DFT results

## LaBe3P3 (space group Pnma)
r2SCAN results
shear modulus: 62.1 GPa
Young's modulus: 151 GPa
Poisson ratio: 0.22
density: 3.75 g/cm³
hydrostatic bulk modulus: 88.0 GPa
universal anisotropy index: 0.35

## LaIr3P (space group I4mm)
r2SCAN results
shear modulus: 79.0 GPa
Young's modulus: 210 GPa
Poisson ratio: 0.33
density: 14.2 g/cm³
hydrostatic bulk modulus: 207 GPa
universal anisotropy index: 0.17